| formula | symmetry | case | theory | remark | result |
|---|---|---|---|---|---|
| Rb(H2SeO3)(HSeO3) | P2_12_12_1 | - | DFT (r2SCAN) | - | electron occupation of the 2p subshell per oxygen atom 4.9; occupied O 2p band center relative to the valence band maximum -2.94 eV |
| P41212 SiO2(100) on I-42d CuInS2(101) | - | - | r2SCAN+rVV10 | - | shortest nearest-neighbor distance across the interface 2.09 angstrom |
| Co3Ni3C | P31m | - | DFT (PBEsol) | - | formation energy per atom 0.11 eV per atom |
| non-crystalline Se0.53As0.21In0.17Te0.09 | - | - | r2SCAN+rVV10 | a learned potential made the glass | mass density 5.12 g/cm^3 |
| ScRh2PtB | P4/mmm | - | PET-MAD-S 1.6 (machine-learned potential) | - | atomic volume 14.1 Å³ per atom |
| Ti4CoZn | P4/mmm | - | DFT (r2SCAN) | - | unscreened plasma energy of the conduction electrons 3.19 eV; lowest unscreened intraband plasma energy over electric-field directions 1.65 eV; lowest plasmon frequency 16.20 eV; solar-weighted absorptance of an optically thick sample 42 %; visible transmittance T_vis at a film thickness of 10 nm 18 %; width of the hyperbolic region 0.00 eV |
| ordered Rb0.75K0.25CO | Amm2 | - | DFT (PBEsol) | - | formation energy per atom -0.86 eV per atom |
| Sb2TeSe2 | R3m | - | r2SCAN + SOC | The undoped crystal's own electrons and holes change the coefficient by 10 μV/K or more up to 10¹⁹ per cm³ at 600 K and up to 10²⁰ at 900 K, and the second set's often at heavier doping and lower temperature too. Those values hang on the gap, and on giving electrons and holes the same relaxation time. r2SCAN usually makes a gap too narrow. HSE06 gives these bands a gap of 0.32 eV | intrinsic Seebeck coefficient at 900 K 50 μV K⁻¹ |
| C6Al2Cl10N2S4 | P-1 | -2% strain applied along the [001] axis | DD-r2SCANH | - | calculated electronic band gap 2.50 eV |
| diamond-cubic Si | - | interstitial titanium (Ti_i) diffusion, neutral charge state, unpaired electrons: 2 | DFT (r2SCAN) | - | 3D migration barrier 1.86 eV |
| CaN | C2/m | - | DFT (r2SCAN) | - | average phonon wavenumber 317 cm-1; ΘD from the first moment of the phonon DOS 608 K; largest gap in the phonon spectrum 925 cm-1; ZPE 59.0 meV per atom; constant-volume specific heat capacity at 298 K 0.763 kJ/(kg K) |
| CaCuGa | Pnma | - | DFT (r2SCAN) | - | atomic volume 19.3 Å³ per atom |
| L10 NiCu | P4/mmm | - | DFT (r2SCAN) | - | mean combined spin moment of each Ni atom and the polarization it induces 0.37 μB |
| vertical In2Se3-oct/BiITe heterostructure of monolayers | - | - | r2SCAN+rVV10 | - | E_bind 12.4 meV/Å²; interfacial distance 3.53 angstrom; interface dipole energy 0.154 eV |
| CaAuAs | P4/nmm | - | mBEEF | - | formation energy per atom -0.79 eV per atom |
| AgInCl5 | C2/c | - | r2SCAN+rVV10 | - | electron effective mass me* at 12° from c 10 mₑ; electron effective mass along the b axis 11 mₑ; effective mass of conduction electrons along a direction inclined 12° to the reciprocal lattice vector a* 34 mₑ |